{"compound": "Ag2Au3Ge", "space_group": "P2_1/m", "method": "r²SCAN", "reflectance (λ = 450 nm) [%]": 66, "reflectance (λ = 550 nm) [%]": 67, "reflectance (λ = 633 nm) [%]": 67, "reflectance (λ = 650 nm) [%]": 67}
{"compound": "Hf3ZnN", "space_group": "Cmcm", "method": "r2SCAN+rVV10", "calculated density [g cm⁻³]": 12.65, "energy relative to the most stable decomposition products [meV per atom]": -48, "cohesive energy (E_coh) [eV per atom]": 6.32, "N(EF) [per eV per atom]": 0.61}
{"compound": "NdMoO4Br", "space_group": "P-1", "system": "Zr dopant on a Nd site (Zr_Nd), site 2i at 0.1 0.36 0.23", "method": "DD-RSH-CAM", "remark": "further charges may be stable; 4f levels left out", "(+/0) defect level above the top of the valence band [eV]": 2.80, "(+/0) defect level below the bottom of the conduction band [eV]": 1.51}
{"compound": "CaGa2Se4 (calcium selenogallate)", "space_group": "I422", "method": "r2SCAN+rVV10", "mean Bader atomic volume of calcium [Å^3]": 15.1, "mean Bader atomic volume of gallium [Å^3]": 13.2, "mean Bader atomic volume of selenium [Å^3]": 32.8}
{"compound": "CuInSiS4", "space_group": "I-4", "method": "r²SCAN", "remark": "signs depend on the cell's orientation", "piezoelectric stress coefficient e14 [C/m²]": 0.15, "piezoelectric stress coefficient e15 [C/m²]": 0.08, "piezoelectric stress coefficient e31 [C/m²]": 0.15, "piezoelectric stress coefficient e36 [C/m²]": 0.31}
{"compound": "InSbSe", "space_group": "Pm", "method": "r2SCAN+rVV10", "average electron effective mass [m_0]": 0.36}
{"compound": "Ba3In4O9", "space_group": "R3", "method": "mBEEF", "remark": "doubtful", "harmonic mean of the directional hole effective masses [m_0]": 1.689}
{"compound": "BeSiP2", "space_group": "I-42d", "method": "r2SCAN50", "calculated direct gap Eg,dir [eV]": 3.953}
{"compound": "BaLa2Hg3", "space_group": "P4/mmm", "system": "on the lattice of CaLa2Hg3", "method": "HSEsol", "calculated electronic band gap [eV]": 0.0}
{"compound": "Sr2Ca2P2O", "space_group": "I4/mmm", "method": "r2SCAN with spin–orbit coupling", "intrinsic thermopower at 900 K with a scattering rate proportional to the density of states [μV/K]": -808}
{"compound": "Ca2MnIr2", "space_group": "Immm", "method": "r²SCAN", "intraband plasma frequency [eV]": 3.02, "rms band velocity at the Fermi level [×10⁵ m/s]": 3.83, "ρ·λ [×10⁻¹⁶ Ω m²]": 23.3, "lowest plasma frequency ωp [eV]": 2.25, "highest plasma frequency ωp in any direction [eV]": 3.92, "ρλ along the most favorable axis [×10⁻¹⁶ Ω m²]": 14.7}
{"compound": "RbPdH2", "space_group": "Cmcm", "method": "r²SCAN", "luminous transmittance T_lum for a 10 nm thin film [%]": 87, "spectral width of the hyperbolic regime [eV]": 1.46, "⟨ε2^inter⟩ (800–2500 nm)": 0.04}